DFT results

Formula & Space group & System & Method & Remark & Result \\
\hline
Li₃O₄Sb & No. 13 & Ni_Li, Wyckoff site 2e at 0, 0.65, 0.25, growth conditions giving the lowest defect formation energy & r2SCAN with HSE06 band edges & further charges may be stable & E_f(q = +3, EF = E_VBM) -4.39 eV; E_f(q = +2, EF = E_VBM) -4.00 eV; E_f(q = +1, EF = E_VBM) -2.68 eV; E_f(q = 0, EF = E_VBM) 2.21 eV \\
BeMgSe₂ & No. 122 & F_Se, in the growth regime where the defect forms most readily & r2SCAN with HSE06 band edges & - & E_f(q = +1, EF = E_VBM) -0.61 eV; E_f(q = -1, EF = E_VBM) 5.50 eV \\
MgO₃Sn & No. 161 & Sb_Sn, in the growth regime where the defect forms most readily & r2SCAN with HSE06 band edges & further charges may be stable & E_f(q = +1, EF = E_VBM) -3.18 eV; E_f(q = -1, EF = E_VBM) 5.48 eV \\
O₆Sr₂TaY & No. 14 & Y_Sr, in the growth regime where the defect forms most readily & r2SCAN with HSE06 band edges & further charges may be stable & E_f(q = +1, EF = E_VBM) -3.61 eV; E_f(q = 0, EF = E_VBM) 1.32 eV \\
rutile TiO2 & P42/mnm & interstitial N, in the growth that favours it most & r2SCAN with HSE06 band edges & - & E_f(q = -1, EF = E_VBM) 7.42 eV; E_f(q = -2, EF = E_VBM) 10.93 eV; E_f(q = -3, EF = E_VBM) 12.66 eV \\
AsCs₃S₄ & No. 62 & Ho_Cs, position 8d, fractional coordinates 0.04, 0.54, 0.3, growth limit with the lowest E_form for this defect & r2SCAN+rVV10 with HSE06 band edges & further charges may be stable & E_f(q = +2, EF = E_VBM) -1.40 eV; E_f(q = +1, EF = E_VBM) 0.34 eV; E_f(q = 0, EF = E_VBM) 2.29 eV \\
monoclinic InSe & No. 12 & Br_Se, in the growth regime where the defect forms most readily & r2SCAN+rVV10 with HSE06 band edges & - & E_f(q = +1, EF = E_VBM) -0.49 eV; E_f(q = 0, EF = E_VBM) 1.07 eV \\
La₄O₈Si & No. 62 & Siᵢ, in the growth regime where the defect forms most readily & r2SCAN with HSE06 band edges & further charges may be stable & E_f(q = +4, EF = E_VBM) -10.29 eV; E_f(q = +3, EF = E_VBM) -6.59 eV; E_f(q = +2, EF = E_VBM) -3.93 eV; E_f(q = 0, EF = E_VBM) 3.86 eV \\
Cu2CdSiSe2S2 & C2 & N on Se's site, in the growth that favours it most & r2SCAN with HSE06 band edges & further charges may be stable & E_f(q = 0, EF = E_VBM) 3.23 eV; E_f(q = -1, EF = E_VBM) 3.69 eV \\
chalcopyrite AgInSe2 & I-42d & In vacancy, in the growth that favours it most & r2SCAN+rVV10 with HSE06 band edges & - & E_f(q = +3, EF = E_VBM) 2.54 eV; E_f(q = +2, EF = E_VBM) 2.28 eV; E_f(q = +1, EF = E_VBM) 2.39 eV; E_f(q = -1, EF = E_VBM) 2.63 eV; E_f(q = -3, EF = E_VBM) 4.37 eV \\
PrInO3 & Pnma & Fe on In's site, in the growth that favours it most & r2SCAN with HSE06 band edges & - & E_f(q = +2, EF = E_VBM) -2.00 eV; E_f(q = 0, EF = E_VBM) 0.49 eV; E_f(q = -1, EF = E_VBM) 3.90 eV \\
CdCu₂S₄Sn & No. 31 & Li_Cd, in the growth regime where the defect forms most readily & r2SCAN with HSE06 band edges & - & E_f(q = 0, EF = E_VBM) 0.78 eV; E_f(q = -1, EF = E_VBM) 0.85 eV \\
double perovskite Ba₂DyO₆Sb & - & Dy_Ba, in the growth regime where the defect forms most readily & r2SCAN with HSE06 band edges & further charges may be stable & E_f(q = +1, EF = E_VBM) -0.98 eV; E_f(q = -1, EF = E_VBM) 7.49 eV; E_f(q = -2, EF = E_VBM) 12.62 eV; E_f(q = -3, EF = E_VBM) 16.64 eV \\
CdHgTe₂ & No. 115 & Hᵢ, in the growth regime where the defect forms most readily & r2SCAN+rVV10 with HSE06 band edges & - & E_f(q = +1, EF = E_VBM) 1.07 eV; E_f(q = 0, EF = E_VBM) 1.79 eV; E_f(q = -1, EF = E_VBM) 3.04 eV \\
wittichenite (BiCu₃S₃) & - & N_S, 4a site (0.1, 0.83, 0.06), most favorable growth conditions for the defect & r2SCAN with HSE06 band edges & - & E_f(q = +1, EF = E_VBM) 3.71 eV; E_f(q = 0, EF = E_VBM) 2.75 eV; E_f(q = -1, EF = E_VBM) 3.51 eV \\
Cd₂SeTe & No. 122 & Sm_Cd, in the growth regime where the defect forms most readily & r2SCAN+rVV10 with HSE06 band edges & - & E_f(q = +1, EF = E_VBM) 0.31 eV; E_f(q = 0, EF = E_VBM) 1.76 eV \\
Ge2ON2 & Cmc21 & O vacancy, in equilibrium with the phases into which the crystal would decompose & r2SCAN with HSE06 band edges & - & E_f(q = +2, EF = E_VBM) -1.48 eV; E_f(q = +1, EF = E_VBM) -0.06 eV; E_f(q = 0, EF = E_VBM) 0.69 eV; E_f(q = -1, EF = E_VBM) 4.95 eV; E_f(q = -2, EF = E_VBM) 9.66 eV \\
BaCa₅Te₆ & No. 12 & V_Ca, Wyckoff site 4g, x = 0, y = 0.33, z = 0, growth conditions minimizing the defect's E_form & r2SCAN+rVV10 with HSE06 band edges & - & E_f(q = +2, EF = E_VBM) 1.59 eV; E_f(q = -1, EF = E_VBM) 2.53 eV; E_f(q = -2, EF = E_VBM) 3.03 eV \\
Ba₂C₆MgN₆O₆ & No. 148 & La_Ba, in equilibrium with the host's decomposition products & r2SCAN with HSE06 band edges & further charges may be stable & E_f(q = +1, EF = E_VBM) -2.37 eV; E_f(q = -1, EF = E_VBM) 7.46 eV \\
O₆SnTi₂ & No. 162 & Fe_Sn, in the growth regime where the defect forms most readily & r2SCAN with HSE06 band edges & further charges may be stable & E_f(q = +2, EF = E_VBM) 0.24 eV; E_f(q = 0, EF = E_VBM) 2.09 eV; E_f(q = -1, EF = E_VBM) 2.84 eV \\
LaOPZn & No. 129 & F_O, in the growth regime where the defect forms most readily & r2SCAN with HSE06 band edges & further charges may be stable & E_f(q = +1, EF = E_VBM) -1.25 eV; E_f(q = 0, EF = E_VBM) 0.17 eV \\
Ir₃MgSb₃Ta₂ & No. 9 & V_Ir, 4a site (0.36, 0.41, 0.11), most favorable growth conditions for the defect & r2SCAN with HSE06 band edges & - & E_f(q = +1, EF = E_VBM) 0.82 eV; E_f(q = 0, EF = E_VBM) 2.13 eV; E_f(q = -1, EF = E_VBM) 3.74 eV; E_f(q = -2, EF = E_VBM) 5.79 eV \\
Ag₃SSe₃V & No. 160 & S_Se, in the growth regime where the defect forms most readily & r2SCAN+rVV10 with HSE06 band edges & - & E_f(q = 0, EF = E_VBM) 0.26 eV \\
enargite-type Cu₃PSe₄ & - & Liᵢ, in the growth regime where the defect forms most readily & r2SCAN with HSE06 band edges & further charges may be stable & E_f(q = +1, EF = E_VBM) 0.59 eV \\
BaO₇Pr₂Sc₂ & No. 136 & V_Pr, in the growth regime where the defect forms most readily & r2SCAN with HSE06 band edges & further charges may be stable & E_f(q = +3, EF = E_VBM) 3.04 eV; E_f(q = +1, EF = E_VBM) 3.55 eV; E_f(q = 0, EF = E_VBM) 4.46 eV; E_f(q = -1, EF = E_VBM) 5.78 eV; E_f(q = -2, EF = E_VBM) 6.93 eV; E_f(q = -3, EF = E_VBM) 8.45 eV \\
Ag₂BaGeSe₄ & No. 23 & N_Se, in the growth regime where the defect forms most readily & r2SCAN+rVV10 with HSE06 band edges & - & E_f(q = 0, EF = E_VBM) 3.07 eV; E_f(q = -1, EF = E_VBM) 3.11 eV \\
Ac₂Cs₂Se₆Zr & No. 12 & Nb_Zr, in the growth regime where the defect forms most readily & r2SCAN+rVV10 with HSE06 band edges & - & E_f(q = +1, EF = E_VBM) -0.21 eV; E_f(q = 0, EF = E_VBM) 1.22 eV; E_f(q = -1, EF = E_VBM) 3.20 eV; E_f(q = -2, EF = E_VBM) 5.86 eV \\
As₂O₆S & No. 18 & F_O, 4c site at fractional coordinates (0.09, 0.24, 0.87), growth optimized for forming this defect & r2SCAN+rVV10 with HSE06 band edges & further charges may be stable & E_f(q = +1, EF = E_VBM) -1.32 eV; E_f(q = 0, EF = E_VBM) 1.75 eV; E_f(q = -1, EF = E_VBM) 4.79 eV \\
CdInPS & No. 160 & C_P, in the growth regime where the defect forms most readily & r2SCAN+rVV10 with HSE06 band edges & - & E_f(q = 0, EF = E_VBM) 3.37 eV; E_f(q = -1, EF = E_VBM) 3.43 eV \\
AgCd2GaS4 & Pmn21 & Mg on Ga's site, in the growth that favours it most & r2SCAN with HSE06 band edges & - & E_f(q = +1, EF = E_VBM) 1.52 eV; E_f(q = 0, EF = E_VBM) 1.07 eV; E_f(q = -1, EF = E_VBM) 1.65 eV \\
γ-Ge3N4 & Fd-3m & Si on N's site, in equilibrium with the phases into which the crystal would decompose & r2SCAN with HSE06 band edges & - & E_f(q = +2, EF = E_VBM) 4.65 eV; E_f(q = +1, EF = E_VBM) 6.35 eV; E_f(q = -1, EF = E_VBM) 12.44 eV \\
C₈H₈Cu₂N₈ & No. 14 & V_C, 4e site (0.44, 0.56, 0.8), in equilibrium with the decomposition products of the host & r2SCAN+rVV10 with HSE06 band edges & - & E_f(q = +2, EF = E_VBM) 1.87 eV; E_f(q = +1, EF = E_VBM) 2.01 eV; E_f(q = 0, EF = E_VBM) 1.56 eV; E_f(q = -1, EF = E_VBM) 3.69 eV; E_f(q = -2, EF = E_VBM) 8.03 eV \\